Crystal & Space group & Case & Functional & Remark & Result \\
\hline
TaFe$_2$Al & #123 & - & HSEsol & - & calculated gap between filled and empty levels 0.000 eV \\
LiGdSiO$_4$ & #82 & - & HSE & the magnetic order is undecided & net moment 1.00 μB/atom \\
CaCrF$_4$ & #140 & at 600 K & r2SCAN+U & - & cubic forces at classical thermal displacements percent of harmonic 29; four phonon percent of heat carrying phonons scattering 17; tunnelling percent of conductivity 24 \\
KIn2TiCl6 & R3 & -2% uniaxial strain along [1-100] & HSE & - & net moment 0.10 μB/atom \\
Sr$_2$Pd$_4$AgIn$_3$ & #115 & - & r²SCAN & - & field gradient Vzz (Sr) -0.95 ×10²¹ V/m²; field gradient's asymmetry (Sr) 0.80; quadrupole coupling size (Sr) 6.98 MHz; highest NQR line (Sr) 1.10 MHz; field gradient Vzz (Ag) 3.86 ×10²¹ V/m²; field gradient's asymmetry (Ag) 0.00 \\
YSn$_2$Se$_4$ & #63 & - & r2SCAN+rVV10 & - & absorption of a small sphere in water (400 to 700 nm) 9.0 μm²/μm³; absorption of a small sphere in water (700 to 1350 nm) 3.5 μm²/μm³ \\
ordered PdIn$_{0.5}$Al$_{0.5}$ & #123 & - & r²SCAN & - & states at the Fermi level 0.31 per eV per atom \\
SrPdIn$_5$ & #123 & - & r²SCAN & - & interband ε2 (3 eV) 7.4; interband ε2 (5 eV) 4.3 \\
LaSb2P & Pm & - & r2SCAN+rVV10 & - & permittivity at 633 nm (ε1) 1.9; permittivity at 633 nm (ε2) 19 \\
RbKNaSb & #187 & - & revTPSS & doubtful: it includes the strain energy of another functional's geometry & energy of formation -0.44 eV/atom \\
SrCaGe$_3$ & #63 & - & r²SCAN & - & energy of formation -0.60 eV/atom \\
Hf3Sb2O9 & C2 & - & r²SCAN & - & net moment 0.00 μB/atom \\